- barium tritelluride (BaTe3) (P-421m, No. 113): GGA-PBEsol mean atomic volume 33.0 Å3/atom